Calculations on KY2CuS4 (space group Cmcm) with r²SCAN+D3(BJ)-ATM yield a cell volume of 717.1 Å³, a number of atoms in the cell of 32 and a volume per atom of 22.41 Å³. Calculations on Ti<sub>3</sub>Zn<sub>2</sub>Sn (space group P4/mmm) with optB88-vdW yield a cell volume of 100.6 Å³ and a number of atoms in the cell of 6.